DFT results

## AlCr<sub>8</sub> in I4/mmm, No. 139
PET-OMat-S (machine-learned potential) results
unit cell volume (Z = 2): 213.1 Å³

## ZrBaS<sub>3</sub> in P3m1, No. 156
MACE-MPA-0 (machine-learned potential) results
unit cell volume (5 atoms): 128.8 Å³

## α-Sn
DFT (r2SCAN) results
unit cell volume: 283.1 Å³
number of atoms in the cell: 8
volume per atom: 35.39 Å³

## Cu<sub>3</sub>LiSeS in P2<sub>1</sub>/m, No. 11
DFT (r2SCAN) results
cell volume V (Z = 2): 233.6 Å³
volume per atom: 19.47 Å³

## ilmenite-type SnZnO<sub>3</sub> in R-3, No. 148
DFT-PBEsol results
volume of the unit cell (hexagonal axes): 342.2 Å³
number of formula units Z: 6
volume per atom: 11.41 Å³

## PtTe in P6<sub>3</sub>/mmc, No. 194
SevenNet-l3i5 (machine-learned potential) results
cell volume V: 89.26 Å³
number of atoms in the cell: 4

## B11 CuTi
DFT-PBEsol results
cell volume V (4 atoms): 55.30 Å³
volume per atom: 13.83 Å³

## Nb2SC MAX phase in P63/mmc
DFT (r2SCAN) results
cell volume (8 atoms): 110.4 Å³

## YTi2Rh3 in P4/mmm
DFT-PBEsol results
cell volume (Z = 1): 96.27 Å³
volume per atom: 16.05 Å³

## GaSc<sub>2</sub>YN in P4/mmm, No. 123
AM05 results
unit-cell volume: 89.24 Å³
number of formula units Z: 1
volume per atom: 17.85 Å³

## ZnCuP<sub>2</sub>O<sub>7</sub> in P-1, No. 2
DFT (r2SCAN) results
volume of the conventional unit cell (22 atoms): 246.2 Å³

## NaAg3ZrSe4 in P-43m
MS1 results
volume of the unit cell (Z = 1): 249.8 Å³